First-principles data

Ag₂AlInTe₄ [I-4] by r²SCAN+rVV10 and r²SCAN (remark: signs depend on the cell's orientation) → piezoelectric coefficient d14 -6.4 pC/N, piezoelectric coefficient d15 0.4 pC/N, piezoelectric coefficient d31 -0.6 pC/N, piezoelectric coefficient d36 -2.4 pC/N
As₂RuTi₆ [P-62m] by r2SCAN meta-GGA → bandwidth of hyperbolic dispersion 0.00 eV, ⟨ε2^inter⟩ (800–2500 nm) 45
CrPu₂Rb₃Se₆ [C2/m] by r²SCAN+rVV10 → mh* along b 0.38 m₀, mh at 4° to [100] 0.82 m₀, effective mass of holes at 4° to the ab-plane normal 14 m₀
Ag₂BaSi₂ [P4/nmm] by r2SCAN meta-GGA → reflectance trough wavelength 460 nm, reflectivity at the dip 31 %
N₄YZr₃ [Pm-3m] by r2SCAN meta-GGA → elastic stiffness constant C11 499 GPa, elastic stiffness constant C12 108 GPa, elastic stiffness constant C44 142 GPa
BaBiCu₂Sb [P4/nmm] by r²SCAN+rVV10 → real part of the dielectric function at 633 nm 9.7, imaginary part of the dielectric function at 633 nm 9.7
NiAs (10-10) [P6₃/mmc]/Ga₂O₃ (01-12) [R-3c] by r²SCAN+rVV10 → shortest nearest-neighbor distance across the interface 2.62 angstrom, interface dipole -0.671 eV
BaCuScSe₃ [Cmcm] by r2SCAN meta-GGA → bulk modulus K 55 GPa
Ag₄MgSc₃ [P4/mmm] by r2SCAN meta-GGA → ε2 at 3 eV excluding the intraband (Drude) term 8.1, ε2 at 5 eV excluding the intraband (Drude) term 5.5
CsRbSrSi4 [P21] by HSE06 hybrid DFT → computed minimum vertical gap between the valence and conduction bands 2.01 eV, computed band gap in the presence of spin-orbit coupling 1.91 eV
FH₃K₄ [Pm-3m] by r2SCAN meta-GGA → r2SCAN Eg w/o SOC 3.89 eV
Au₅Cr [Amm2] by r2SCAN meta-GGA → D(EF) 0.29 per eV per atom
Au₆La [C2/c] by HSE06 hybrid DFT (remark: doubtful: it includes the strain energy of another functional's geometry) → E_f -0.46 eV per atom
Ba₂CuF₂O₂ [I4/mmm] by r2SCAN meta-GGA → vibrational free energy at 50 K 39 meV atom⁻¹, vibrational free energy at 100 K 36 meV atom⁻¹, vibrational free energy at 200 K 20 meV atom⁻¹, vibrational free energy at 298 K -5 meV atom⁻¹, vibrational free energy at 600 K -126 meV atom⁻¹, vibrational free energy at 1000 K -345 meV atom⁻¹
Au₁₇La₂ [R-3m] by r2SCAN meta-GGA → real part of the dielectric function at 633 nm -8.5, imaginary part of the dielectric function at 633 nm 12
alpha-Na2S2 [P-62m], electrons by r²SCAN + SOC (remark: The undoped crystal's own electrons and holes change the coefficient by 10 μV/K or more up to 10¹⁸ per cm³ at 900 K, and the second set's often at heavier doping and lower temperature too. Those values hang on the gap, and on giving electrons and holes the same relaxation time. r2SCAN usually makes a gap too narrow. HSE06 gives these bands a gap of 1.89 eV) → absolute Seebeck coefficient S(T = 300 K) at doping level N = 1e+18 cm⁻³ -511 μV/K, absolute Seebeck coefficient S(T = 300 K) at doping level N = 1e+19 cm⁻³ -317 μV/K, absolute Seebeck coefficient S(T = 300 K) at doping level N = 1e+20 cm⁻³ -152 μV/K, absolute Seebeck coefficient S(T = 300 K) at doping level N = 1e+21 cm⁻³ -77 μV/K
GaHgNO [Pca2₁] by HSE06 hybrid DFT → volume per atom 13.9 Å^3/atom
La₃Li₂Sn₂ [Immm], +2.4% biaxial strain in the (001) plane by AM05 → density of states N(E) averaged over approximately EF ± 0.2 eV 0.980 states/eV per atom
Cd₀.₆₂₅Mg₀.₃₇₅S–Zn₀.₆₂₅Cd₀.₃₇₅Se heterointerface, pseudomorphic on ZnS₀.₃₁₂₅Te₀.₆₈₇₅(110) by HSE06 + SOC → CBM of Zn₀.₆₂₅Cd₀.₃₇₅Se relative to Cd₀.₆₂₅Mg₀.₃₇₅S -0.119 eV, VBM of Cd₀.₆₂₅Mg₀.₃₇₅S relative to Zn₀.₆₂₅Cd₀.₃₇₅Se -0.812 eV, computed energy gap of Cd₀.₆₂₅Mg₀.₃₇₅S 2.727 eV, computed energy gap of Zn₀.₆₂₅Cd₀.₃₇₅Se 1.797 eV
BaSb₂Se₄ [P2₁/c], Se-on-Sb antisite (Se_Sb), site 4e at 0.01 0.51 0.36 by r²SCAN+rVV10 with HSE06 band edges (remark: further charges may be stable) → (+/-) CTL above the VBM 0.68 eV, (+/-) CTL below the CBM 0.96 eV
RbPSeS2 [Immm] by r²SCAN+rVV10 shifted to the HSE06 gap → computed absorption threshold measured from the band-gap energy 0.20 eV, direct optical absorption onset E_onset at 10 μm⁻¹ 3.00 eV, direct absorption coefficient at 589 nm 0.00 per μm, ideal solar conversion efficiency of a 0.5 micron thick PV cell without phonon-assisted absorption 12.1 %
As₃La₆S₂Se [C2/m] by r²SCAN+rVV10 → La-5d N(EF) per eV per La atom 0.56, La-4f N(EF) per eV per La atom 0.10, As-4s N(EF) per eV per As atom 0.001, As-4p N(EF) per eV per As atom 0.074, Se-4p N(EF) per eV per Se atom 0.059, S-3p N(EF) per eV per S atom 0.051
Cu₂GeO₃ [Imm2] by r2SCAN meta-GGA → reflectivity (450 nm) 19 %, reflectivity (550 nm) 18 %, reflectivity (633 nm) 18 %, reflectivity (650 nm) 18 %
La₂Pd₂SnZn [Pmc2₁] by DFT (PBEsol) → E_f -0.79 eV per atom